Calculated properties

[r2SCAN + spin-orbit coupling] Cs2Mg(H2P2O7)2·2H2O (space group P-1), electrons in the conduction band: highest power factor over relaxation time (300 K) = 3.0 ×10¹⁰ W/(m K² s), highest power factor over relaxation time (600 K) = 8.2 ×10¹⁰ W/(m K² s), highest power factor over relaxation time (900 K) = 15 ×10¹⁰ W/(m K² s)
[r²SCAN] Ra2HgF6 (space group Immm): electron density of states mass = 0.67 m_e, effective density of conduction states at 300 K = 1.4e+19 per cm³, distance to the next conduction band = 3.94 eV, hole mass = 5.9 m_e, hole density of states mass = 11 m_e, effective density of valence states at 300 K = 9e+20 per cm³
[r²SCAN] Zr2CTe (space group R3m): formation energy = -1.03 eV per atom
[r2SCAN+U] CuMg30NiO32 (space group P4/mmm): hole mass (in the ab plane) = 45 m_e, hole mass (along c) = 0.71 m_e
[r²SCAN] La2CuPtO6 (space group P21/m): elastic constant (C44) = 58.6 GPa, elastic constant (C55) = 37.4 GPa, elastic constant (C66) = 59.0 GPa, elastic constant (C15) = 11.0 GPa, elastic constant (C25) = 3.5 GPa, elastic constant (C35) = 4.6 GPa
[r²SCAN] half-Heusler TiNiGe (space group F-43m): highest phonon frequency = 328 cm-1, highest longitudinal phonon frequency at gamma = 328 cm-1, mean phonon frequency = 224 cm-1, Debye temperature of the mean phonon frequency = 430 K, widest phonon gap = 0 cm-1, zero point energy = 41.7 meV/atom
[mBEEF] Pt2Co3Si4 (space group P3m1): volume = 13.3 Å³ per atom
[HSE06] Ca2LaRuO6 (space group Pc): calculated band gap = 2.85 eV
[evGW0@PBEsol] CaZnOTe (space group P63mc), at the lattice parameters of SrZnOTe: calculated band gap = 2.78 eV
[PET-OMat-S (machine-learned potential)] Pd7Ge (space group Fm-3m): formation energy = -0.21 eV per atom
[HSE06] GaNH2 (space group P3m1): calculated least direct gap = 4.90 eV, calculated band gap with spin-orbit coupling = 4.89 eV
[r2SCANh] WMo3Se8 (space group P-6m2): calculated band gap = 1.41 eV